Computed values

compound	symmetry	functional	volume of the conventional unit cell (12 atoms) [Å³]
ordered Hf0.5Zr0.5O2	No. 65	TM	152.4